Sr4Cr3O9 (P1) by r2SCAN+U -> unit cell volume 627.4 Å³, number of atoms in the cell 48